First-principles data

Calculations on C1 O3 Y4 (Pm-3m, #221) with r2SCAN meta-GGA yield a cell volume of 115.8 Å³ and a number of formula units Z of 1.

With GGA-PBEsol, we obtain for As3 Ba3 In2 P1 (Cm, #8) a conventional cell volume (Z = 2) of 535.8 Å³.

With HSE06 hybrid DFT, we obtain for O8 S2 Sr1 Zn1 (P-3m1, #164) a conventional cell volume of 161.1 Å³, a number of atoms in the cell of 12 and a volume per atom of 13.43 Å³.

With DFT-LDA, we obtain for tetragonal Zn3P2 a volume of the unit cell (Z = 8) of 699.1 Å³ and a volume per atom of 17.48 Å³.

With r2SCAN meta-GGA, we obtain for the praseodymium uranium sulfide Pr2US5 (Pnma, #62) a unit cell volume (32 atoms) of 744.0 Å³.

Calculations on Cd1 In1 Si1 Sn1 Sr4 (Cm, #8) with PET-OMAD-S (machine-learned potential) yield a cell volume (Z = 4) of 1035 Å³ and a volume per atom of 32.34 Å³.

With GGA-PBE, we obtain for rock-salt ZrC a cell volume V (Z = 4) of 104.3 Å³ and a volume per atom of 13.04 Å³.

With GGA-PBEsol, we obtain for LaFe2Pb2 intermetallic (I4/mmm, #139) a unit cell volume (10 atoms) of 223.6 Å³.

Calculations on the strontium phosphide Sr3P4 (Fdd2, #43) with r2SCAN meta-GGA yield a unit-cell volume (Z = 8) of 1463 Å³ and a volume per atom of 26.13 Å³.

Calculations on Ag1 Au2 In4 Pd4 Zn1 (Cm, #8) with BEEF-vdW yield a unit cell volume (24 atoms) of 442.1 Å³ and a volume per atom of 18.42 Å³.

Calculations on LiAuSn intermetallic (P6_3/mmc, #194) with r2SCAN meta-GGA yield a conventional cell volume of 115.9 Å³, a number of formula units Z of 2 and a volume per atom of 19.32 Å³.

Calculations on ZrAuSn intermetallic (P-6m2, #187) with GGA-PBEsol yield a cell volume V of 120.8 Å³, a number of formula units Z of 2 and a volume per atom of 20.14 Å³.

With HISS, we obtain for Sr2RhAg intermetallic (P4/mmm, #123) a volume of the conventional unit cell of 107.1 Å³, a number of atoms in the cell of 4 and a volume per atom of 26.77 Å³.

Calculations on the mercury rhodium nickel carbide HgRh2NiC (P4/mmm, #123) with r2SCAN meta-GGA yield a volume of the unit cell of 64.79 Å³ and a number of atoms in the cell of 5.

With r2SCAN+rVV10, we obtain for Rb2Cd3SnBi4 (P-4m2) a unit cell volume of 340.8 Å³ and a number of atoms in the cell of 10.

With r2SCAN meta-GGA, we obtain for La2AgIn3 intermetallic (Cm, #8) a unit cell volume (12 atoms) of 329.0 Å³.

With GGA-PBE, we obtain for the magnesium cadmium oxide Mg5CdO6 (C2/m, #12) a cell volume V of 248.6 Å³ and a number of atoms in the cell of 24.

Calculations on cubic perovskite SrSnO3 with SevenNet-0 (machine-learned potential) yield a unit cell volume of 69.56 Å³, a number of atoms in the cell of 5 and a volume per atom of 13.91 Å³.

With HSE06 hybrid DFT, we obtain for Nb2Mo2VCr3C4 (I4mm) a volume of the unit cell of 267.3 Å³ and a number of formula units Z of 2.

With r2SCAN meta-GGA, we obtain for Mn8Ir2Pt7Ga2 (I4mm) a unit cell volume (38 atoms) of 571.1 Å³.

With r2SCAN meta-GGA, we obtain for Cu1 Np1 O1 P1 (P4/nmm, #129) a volume of the unit cell (8 atoms) of 118.2 Å³.

With PET-OMat-S (machine-learned potential), we obtain for the hafnium zirconium titanium nitride Hf2ZrTi3N6 (C2/m, #12) a conventional cell volume of 258.7 Å³, a number of atoms in the cell of 24 and a volume per atom of 10.78 Å³.

Calculations on W2OsB2 (Pnnm) with r2SCAN meta-GGA yield a conventional cell volume (Z = 4) of 223.0 Å³.

Calculations on InGaAl4Sb6 (P3m1) with PET-MAD-S 1.6 (machine-learned potential) yield a unit cell volume of 363.4 Å³ and a number of atoms in the cell of 12.